DFT results

According to DFT (r2SCAN), CuMg2Ca2 in Cmc2_1, no. 36 has a calcium 3d density of states at the Fermi energy per eV per calcium atom of 0.59 and a copper 3d density of states at the Fermi energy per eV per copper atom of 0.053.

According to DFT (r2SCAN), TaHfN2 in Pbcm, no. 57 has a hafnium 5d density of states at the Fermi energy per eV per hafnium atom of 0.39, a tantalum 5d density of states at the Fermi energy per eV per tantalum atom of 0.51 and a nitrogen 2p density of states at the Fermi energy per eV per nitrogen atom of 0.079.

According to DFT (r2SCAN), Pb2AlTi5 in I4/mcm, no. 140 has a titanium 3d density of states at the Fermi energy per eV per titanium atom of 1.08, an aluminum 3p density of states at the Fermi energy per eV per aluminum atom of 0.18, a lead 6s density of states at the Fermi energy per eV per lead atom of 0.014 and a lead 6p density of states at the Fermi energy per eV per lead atom of 0.14.

According to DFT (r2SCAN), CaAg3Zn in I4mm has a calcium 3d density of states at the Fermi energy per eV per calcium atom of 0.49, a silver 4d density of states at the Fermi energy per eV per silver atom of 0.040 and a zinc 3d density of states at the Fermi energy per eV per zinc atom of 0.006.

According to DFT (r2SCAN), SnAg6 in R-3m, no. 166 has a silver 4d density of states at the Fermi energy per eV per silver atom of 0.043, a tin 5s density of states at the Fermi energy per eV per tin atom of 0.073 and a tin 5p density of states at the Fermi energy per eV per tin atom of 0.57.

According to DFT (r2SCAN), RuNbSi in Pnma, no. 62 has a niobium 4d density of states at the Fermi energy per eV per niobium atom of 0.99, a ruthenium 4d density of states at the Fermi energy per eV per ruthenium atom of 0.82 and a silicon 3p density of states at the Fermi energy per eV per silicon atom of 0.14.

According to DFT (r2SCAN), SrIn3 in Cmcm has a strontium 4d density of states at the Fermi energy per eV per strontium atom of 0.42, an indium 5s density of states at the Fermi energy per eV per indium atom of 0.064 and an indium 5p density of states at the Fermi energy per eV per indium atom of 0.36.

At the DFT (r2SCAN) level, Zn6Au5Ir in C2/m, no. 12 shows an iridium 5d density of states at the Fermi energy per eV per iridium atom of 0.54, a gold 5d density of states at the Fermi energy per eV per gold atom of 0.065 and a zinc 3d density of states at the Fermi energy per eV per zinc atom of 0.007.

At the DFT (r2SCAN) level, Mg6ZnSb in Amm2 shows a zinc 3d density of states at the Fermi energy per eV per zinc atom of 0.004, an antimony 5s density of states at the Fermi energy per eV per antimony atom of 0.013 and an antimony 5p density of states at the Fermi energy per eV per antimony atom of 0.24.

At the DFT (r2SCAN) level, Mg2ZrIn4Sn in I4/mmm shows a zirconium 4d density of states at the Fermi energy per eV per zirconium atom of 1.24, an indium 5s density of states at the Fermi energy per eV per indium atom of 0.090, an indium 5p density of states at the Fermi energy per eV per indium atom of 0.37, a tin 5s density of states at the Fermi energy per eV per tin atom of 0.11 and a tin 5p density of states at the Fermi energy per eV per tin atom of 0.47.

At the DFT (r2SCAN) level, Mo3V2Nb in P4/mmm, no. 123 shows a niobium 4d density of states at the Fermi energy per eV per niobium atom of 0.41, a vanadium 3d density of states at the Fermi energy per eV per vanadium atom of 0.60 and a molybdenum 4d density of states at the Fermi energy per eV per molybdenum atom of 0.50.

According to DFT (r2SCAN), NiFeSc2C in P4/mmm, no. 123 has a scandium 3d density of states at the Fermi energy per eV per scandium atom of 0.59, an iron 3d density of states at the Fermi energy per eV per iron atom of 0.66, a nickel 3d density of states at the Fermi energy per eV per nickel atom of 0.58 and a carbon 2p density of states at the Fermi energy per eV per carbon atom of 0.17.

According to DFT (r2SCAN), LaRhSi in P4/nmm has a lanthanum 5d density of states at the Fermi energy per eV per lanthanum atom of 0.079, a lanthanum 4f density of states at the Fermi energy per eV per lanthanum atom of 0.018, a rhodium 4d density of states at the Fermi energy per eV per rhodium atom of 0.15 and a silicon 3p density of states at the Fermi energy per eV per silicon atom of 0.094.

At the DFT (r2SCAN) level, Hf2Pt3Cu in P4mm shows a hafnium 5d density of states at the Fermi energy per eV per hafnium atom of 0.37, a platinum 5d density of states at the Fermi energy per eV per platinum atom of 0.12 and a copper 3d density of states at the Fermi energy per eV per copper atom of 0.022.

According to DFT (r2SCAN), AuIrTi6 in Pm-3, no. 200 has a titanium 3d density of states at the Fermi energy per eV per titanium atom of 0.77, an iridium 5d density of states at the Fermi energy per eV per iridium atom of 0.25 and a gold 5d density of states at the Fermi energy per eV per gold atom of 0.086.

According to DFT (r2SCAN), Ga8Au3Mg3 in Immm, no. 71 has a gold 5d density of states at the Fermi energy per eV per gold atom of 0.057, a gallium 4s density of states at the Fermi energy per eV per gallium atom of 0.056 and a gallium 4p density of states at the Fermi energy per eV per gallium atom of 0.18.

According to DFT (r2SCAN), Al2W in Cmcm, no. 63 has a tungsten 5d density of states at the Fermi energy per eV per tungsten atom of 0.61 and an aluminum 3p density of states at the Fermi energy per eV per aluminum atom of 0.058.

According to DFT (r2SCAN), La3IrPd2 in Cmmm has a lanthanum 5d density of states at the Fermi energy per eV per lanthanum atom of 0.60, a lanthanum 4f density of states at the Fermi energy per eV per lanthanum atom of 0.069, an iridium 5d density of states at the Fermi energy per eV per iridium atom of 0.24 and a palladium 4d density of states at the Fermi energy per eV per palladium atom of 0.14.

At the DFT (r2SCAN) level, CuCaP in P-6m2, no. 187 shows a calcium 3d density of states at the Fermi energy per eV per calcium atom of 0.34, a copper 3d density of states at the Fermi energy per eV per copper atom of 0.081 and a phosphorus 3p density of states at the Fermi energy per eV per phosphorus atom of 0.16.

According to DFT (r2SCAN), GaY4TeS2 in P2/m, no. 10 has an yttrium 4d density of states at the Fermi energy per eV per yttrium atom of 0.60, a gallium 4s density of states at the Fermi energy per eV per gallium atom of 0.005, a gallium 4p density of states at the Fermi energy per eV per gallium atom of 0.44, a tellurium 5s density of states at the Fermi energy per eV per tellurium atom of 0.005, a tellurium 5p density of states at the Fermi energy per eV per tellurium atom of 0.085 and a sulfur 3p density of states at the Fermi energy per eV per sulfur atom of 0.059.

According to DFT (r2SCAN), RhTa6Ti in Amm2, no. 38 has a titanium 3d density of states at the Fermi energy per eV per titanium atom of 1.17, a tantalum 5d density of states at the Fermi energy per eV per tantalum atom of 0.76 and a rhodium 4d density of states at the Fermi energy per eV per rhodium atom of 0.23.

According to DFT (r2SCAN), GaRh3Sr2 in R-3m, no. 166 has a strontium 4d density of states at the Fermi energy per eV per strontium atom of 0.14, a rhodium 4d density of states at the Fermi energy per eV per rhodium atom of 0.51, a gallium 4s density of states at the Fermi energy per eV per gallium atom of 0.028 and a gallium 4p density of states at the Fermi energy per eV per gallium atom of 0.34.

At the DFT (r2SCAN) level, Ni15TaSb4 in P4/mmm, no. 123 shows a tantalum 5d density of states at the Fermi energy per eV per tantalum atom of 0.41, a nickel 3d density of states at the Fermi energy per eV per nickel atom of 0.69, an antimony 5s density of states at the Fermi energy per eV per antimony atom of 0.023 and an antimony 5p density of states at the Fermi energy per eV per antimony atom of 0.50.

At the DFT (r2SCAN) level, Pt9Pd4Mg11 in Cmmm, no. 65 shows a palladium 4d density of states at the Fermi energy per eV per palladium atom of 0.17 and a platinum 5d density of states at the Fermi energy per eV per platinum atom of 0.13.

At the r²SCAN+rVV10 level, UIn3Sc2Te6 in C2/m, no. 12 shows a scandium 3d density of states at the Fermi energy per eV per scandium atom of 0.12, an indium 5s density of states at the Fermi energy per eV per indium atom of 0.004, an indium 5p density of states at the Fermi energy per eV per indium atom of 0.003, a uranium 6d density of states at the Fermi energy per eV per uranium atom of 0.097, a uranium 5f density of states at the Fermi energy per eV per uranium atom of 0.012 and a tellurium 5s density of states at the Fermi energy per eV per tellurium atom of 0.001.

According to DFT (r2SCAN), Pu3MnLi4Se8 in R-3m, no. 166 has a manganese 3d density of states at the Fermi energy per eV per manganese atom of 0.045, a plutonium 6d density of states at the Fermi energy per eV per plutonium atom of 0.040, a plutonium 5f density of states at the Fermi energy per eV per plutonium atom of 2.60 and a selenium 4p density of states at the Fermi energy per eV per selenium atom of 0.059.

At the DFT (r2SCAN) level, PrPt in Pnma shows a praseodymium 5d density of states at the Fermi energy per eV per praseodymium atom of 0.70 and a platinum 5d density of states at the Fermi energy per eV per platinum atom of 0.11.

According to DFT (r2SCAN), Al3Pt2Mg2 in C2/m, no. 12 has a platinum 5d density of states at the Fermi energy per eV per platinum atom of 0.11 and an aluminum 3p density of states at the Fermi energy per eV per aluminum atom of 0.27.

At the DFT (r2SCAN) level, Zn15Ru2La2 in R-3m, no. 166 shows a lanthanum 5d density of states at the Fermi energy per eV per lanthanum atom of 0.50, a lanthanum 4f density of states at the Fermi energy per eV per lanthanum atom of 0.065, a ruthenium 4d density of states at the Fermi energy per eV per ruthenium atom of 0.80 and a zinc 3d density of states at the Fermi energy per eV per zinc atom of 0.007.

According to DFT (r2SCAN), Sc8CP3Se3 in R-3m has a scandium 3d density of states at the Fermi energy per eV per scandium atom of 0.93, a carbon 2p density of states at the Fermi energy per eV per carbon atom of 0.030, a phosphorus 3p density of states at the Fermi energy per eV per phosphorus atom of 0.068 and a selenium 4p density of states at the Fermi energy per eV per selenium atom of 0.073.

According to r²SCAN+rVV10, Bi3Pd2Sr3 in Cmcm, no. 63 has a strontium 4d density of states at the Fermi energy per eV per strontium atom of 0.20, a palladium 4d density of states at the Fermi energy per eV per palladium atom of 0.26, a bismuth 6s density of states at the Fermi energy per eV per bismuth atom of 0.026 and a bismuth 6p density of states at the Fermi energy per eV per bismuth atom of 0.41.

According to DFT (r2SCAN), RuZrSi in P-62m, no. 189 has a zirconium 4d density of states at the Fermi energy per eV per zirconium atom of 0.47, a ruthenium 4d density of states at the Fermi energy per eV per ruthenium atom of 0.51 and a silicon 3p density of states at the Fermi energy per eV per silicon atom of 0.20.